Calculated properties

monoclinic Ag2CdSiSSe3 in Cm, No. 8 | r2SCAN+rVV10 (remark: doubtful) | directional harmonic mean hole mass ⟨1/mh*⟩⁻¹ 0.740 m_0
orthorhombic SnGeSe2 in Pmn21, No. 31 | DFT (r2SCAN) | directional harmonic mean hole mass ⟨1/mh*⟩⁻¹ 0.279 m_0
rhombohedral In4Al3As4P3 in R3m, No. 160, under an applied pressure of 6 GPa | DFT (PBEsol) | directional harmonic mean hole mass ⟨1/mh*⟩⁻¹ 0.194 m_0
monoclinic CsKAg2ZrS4 in P2, No. 3 | DFT (PBEsol) (remark: doubtful) | directional harmonic mean hole mass ⟨1/mh*⟩⁻¹ 0.775 m_0
monoclinic YSc2In2N5 (yttrium scandium indium nitride) in Cm, No. 8 | r2SCAN+D3(BJ) | directional harmonic mean hole mass ⟨1/mh*⟩⁻¹ 0.560 m_0
rhombohedral Sn3AsO4F3 in R3, No. 146 | DFT (r2SCAN) (remark: doubtful) | directional harmonic mean hole mass ⟨1/mh*⟩⁻¹ 4.362 m_0
tetragonal Cs2ScI5 (cesium scandium iodide) in P4/mmm, No. 123 | hybrid DFT (HSE06) (remark: doubtful) | directional harmonic mean hole mass ⟨1/mh*⟩⁻¹ 0.928 m_0
tetragonal Mg2Zn3S4Se in I-4m2, No. 119 | TASK | directional harmonic mean hole mass ⟨1/mh*⟩⁻¹ 0.642 m_0
C16H12N2O8PtS4 in P-1, at 2 GPa | r2SCAN+rVV10 (remark: doubtful) | directional harmonic mean hole mass ⟨1/mh*⟩⁻¹ 9.266 m_0
tetragonal MgAg2GeS4 in I-42m, No. 121 | DFT (r2SCAN) | directional harmonic mean hole mass ⟨1/mh*⟩⁻¹ 0.529 m_0
tetragonal Na2Li2Cl3Br in P4/mmm, No. 123 | DFT-LDA | directional harmonic mean hole mass ⟨1/mh*⟩⁻¹ 1.155 m_0
In2Ga3Al2As7 in R3m | DFT (r2SCAN) | directional harmonic mean hole mass ⟨1/mh*⟩⁻¹ 0.147 m_0
rhombohedral CuHfNS in R-3m, No. 166 | DFT (PBEsol) | directional harmonic mean hole mass ⟨1/mh*⟩⁻¹ 0.830 m_0
monoclinic In2TiF6 (indium titanium fluoride) in C2/m, No. 12 | DFT (r2SCAN) (remark: doubtful: it relaxed to a cell whose proportions differ from the given one's by over 8%) | directional harmonic mean hole mass ⟨1/mh*⟩⁻¹ 0.720 m_0 | VRH shear modulus G 5.87 GPa | Young's modulus (Voigt–Reuss–Hill average) 15.22 GPa | Poisson's ratio from the Hill-averaged bulk and shear moduli 0.296 | vL (polycrystal) 2.248 km/s
tetragonal Au2ZnCl4 (gold zinc chloride) in I-42m, No. 121 | DFT (PBEsol) (remark: doubtful) | directional harmonic mean hole mass ⟨1/mh*⟩⁻¹ 3.640 m_0
rhombohedral CuBiSeTe in R-3m, No. 166 | r2SCAN+D3(BJ) | directional harmonic mean hole mass ⟨1/mh*⟩⁻¹ 0.376 m_0
monoclinic SrCa3Ge2O8 in Pm, No. 6 | r2SCAN+rVV10 | directional harmonic mean hole mass ⟨1/mh*⟩⁻¹ 2.267 m_0
monoclinic CsRbTl2Hg2S4 in P2, No. 3 | hybrid DFT (HSE06) (remark: doubtful) | directional harmonic mean hole mass ⟨1/mh*⟩⁻¹ 1.048 m_0
Ca2SeH2 in I4/mmm | DFT (PBEsol) | directional harmonic mean hole mass ⟨1/mh*⟩⁻¹ 0.682 m_0 | VRH shear modulus G 29.89 GPa | Young's modulus (Voigt–Reuss–Hill average) 75.28 GPa | C11 130.1 GPa | C12 12.63 GPa
trigonal ZnHgS2 (zinc mercury sulfide) in P3m1, No. 156, under an applied pressure of 2 GPa | DFT (r2SCAN) | directional harmonic mean hole mass ⟨1/mh*⟩⁻¹ 0.311 m_0
brookite (TiO2), under +2.25% shear between [010] and [001] | DFT-LDA | directional harmonic mean hole mass ⟨1/mh*⟩⁻¹ 1.475 m_0; vs lab value: unstrained TiO2 (anatase, I41/amd): hole mass = 0.8 m_e
tetragonal Rb3TcO4 (rubidium technetium oxide) in I-42m, No. 121, uniaxial strain ε = -2% along [100] | DFT (r2SCAN) (remark: doubtful) | directional harmonic mean hole mass ⟨1/mh*⟩⁻¹ 6.037 m_0
Cd2Zn4Se3Te3 in P3m1 | MS-B86bl | directional harmonic mean hole mass ⟨1/mh*⟩⁻¹ 0.244 m_0
orthorhombic CaSc2O4 (calcium scandium oxide) in Cmcm, No. 63 | DFT (PBEsol) (remark: doubtful) | directional harmonic mean hole mass ⟨1/mh*⟩⁻¹ 1.262 m_0